DFT results

monoclinic yttrium hafnium nitride Y₃HfN₄ (space group C2/m) by a learned potential, quasi-harmonic to first order, at constant pressure, without any electrons' part, on a structure that the potential relaxed and DFT didn't → C_p at 300 K (MLIP) 162.4 J/(mol K)
rhombohedral hafnium tungsten carbide HfW₄C₅ (space group R-3m) by a learned potential, quasi-harmonic to first order, at constant pressure, without any electrons' part, on a structure that the potential relaxed and DFT didn't → C_p at 300 K (MLIP) 176 J/(mol K)